Task: estimate the DFT-r2SCAN result for YSc(BO3)2 (R-3).
Answer: calculated least direct gap 5.16 eV

Task: estimate the r2SCAN+rVV10 result for Tl2TiCl4F2 (C2/m).
Answer: energy of formation -2.12 eV per atom

Task: estimate the r2SCANh result for BaMgS2 (Fdd2).
Answer: energy of formation -1.99 eV per atom

Q: What does DFT-r2SCAN give for CuAg2C3N3S3 (Cm) (biaxially strained by +2.4% in the (001) plane) (remark: without LO-TO splitting)?
A: The top optical phonon is 2202 cm⁻¹.

Q: What does r2SCAN+rVV10 give for P2/c YTaO4(010) on P-421m BaS3(101)?
A: The work of separation is 0.576 J/m², the shortest distance across is 2.76 Å and the interface dipole is 0.611 eV.

Task: estimate the DFT-r2SCAN result for Ni2Mn3O8 (C2/m).
Answer: Curie Weiss temperature -231 K and magnon bandwidth 124 meV

Q: What does DFT-r2SCAN give for LaYRhGe (Amm2)?
A: The elastic constant (C44) is 35.5 GPa, the elastic constant (C55) is 41.0 GPa and the elastic constant (C66) is 40.5 GPa.

Task: estimate the r2SCAN with HSE06 band edges result for a Mg-site vacancy in brannerite-type MgV2O6 (at the allowed chemical potentials that minimize its formation energy).
Answer: formation energy with Fermi level at valence band top (charge +1) 1.55 eV and formation energy with Fermi level at valence band top (charge -2) 6.71 eV

Task: estimate the DFT-r2SCAN result for Ca4MgZn5 (P4/mmm).
Answer: elastic constant (C11) 55.7 GPa, elastic constant (C12) 30.4 GPa, elastic constant (C13) 28.4 GPa, elastic constant (C33) 66.5 GPa, elastic constant (C44) 33.9 GPa and elastic constant (C66) 32.2 GPa

Task: estimate the MACE-MPA-0 (machine-learned potential) result for AgInAu2Sn2 (R3m).
Answer: bulk modulus 59 GPa

Q: What does DFT-HSE06 give for a Mg-site vacancy in Cu2MgO4 (I41/a) (remark: further charges may be stable)?
A: The transition level above valence band (+2/0) is 0.83 eV, the transition level below conduction band (+2/0) is 1.29 eV, the transition level above valence band (0/-1) is 1.04 eV, the transition level below conduction band (0/-1) is 1.08 eV, the transition level above valence band (-1/-2) is 1.20 eV and the transition level below conduction band (-1/-2) is 0.92 eV.

Task: estimate the DFT-r2SCAN result for AgBi(SO4)2 (R-3).
Answer: energy above hull 32 meV/atom, cohesive energy 4.11 eV/atom, density 5.42 g/cm³ and formation energy with spin-orbit coupling -1.248 eV/atom

Q: What does DFT-PBEsol give for GaAl4N5 (I4/m)?
A: The lowest optical phonon at the zone centre (negative if imaginary) is 237.3 cm⁻¹.

Q: What does r2SCAN with HSE06 band edges give for a Se-site vacancy in chalcopyrite CuBSe2 (at the allowed chemical potentials that minimize its formation energy) (remark: further charges may be stable)?
A: The formation energy with Fermi level in mid gap is 1.99 eV.

Q: What does DFT-r2SCAN give for an a-Si0.8Zr0.2O2/Si stack (remark: a learned potential made the glass; this method failed its lab check)?
A: The insulator density is 2.627 g/cm³ and the insulator's optical permittivity is 2.398.

Task: estimate the r2SCAN+U result for Rb2KUO4 (C2/m).
Answer: electron mass (along b) 5.2 m_e